First-principles data

Q: What does HSE06 give for the (Na_Mg + F_O) complex in rock-salt MgO (remark: shallow levels aren't counted)?
A: The only thermodynamically stable charge state is 0 e.

Task: estimate the HSE06 result for the (Hᵢ + V_Sn) complex in tetragonal OSn (remark: shallow levels aren't counted).
Answer: only thermodynamically stable charge state -1 e

Q: What does HSE06 give for Be on In's site next to Se on P's site in zinc-blende InP (space group F-43m) (remark: shallow levels aren't counted)?
A: The only thermodynamically stable charge state is 0 e.

Q: What does HSE06 give for the (Hᵢ + Zn_Ga) complex in CuAu-I ordered In₀.₅Ga₀.₅As (ordered alloy phase) (remark: shallow levels aren't counted)?
A: The only thermodynamically stable charge state is 0 e.